Task: estimate the BEEF-vdW result for InAl3As4 in Amm2, #38.
Answer: volume of the unit cell (16 atoms) 402.6 Å³

Q: What does r²SCAN give for LiAlSi3C4 in Pmn21, #31?
A: The volume of the unit cell is 181.1 Å³ and the number of formula units Z is 2.

Q: What does MACE-MPA-0 (machine-learned potential) give for LaPdSi in I41md, #109?
A: The volume of the unit cell is 272.0 Å³ and the number of formula units Z is 4.

Q: What does HSE03 give for Ni3Au6Sn2Bi in P3m1?
A: The volume of the unit cell (12 atoms) is 220.5 Å³ and the volume per atom is 18.38 Å³.

Task: estimate the CHGNet 0.3.0 (machine-learned potential) result for CoB in Cmcm.
Answer: volume of the unit cell 61.90 Å³ and number of formula units Z 4

Q: What does r²SCAN+rVV10 give for MgCdSn2P4 in I-4, #82?
A: The volume of the unit cell is 400.0 Å³ and the number of formula units Z is 2.

Task: estimate the SG4 result for V3MoRu2 in P4/mmm, #123.
Answer: volume of the unit cell 80.73 Å³ and number of atoms in the cell 6

Task: estimate the r²SCAN+D3(BJ)-ATM result for HfTa2V3C6 in P4/mmm.
Answer: volume of the unit cell 123.7 Å³ and number of atoms in the cell 12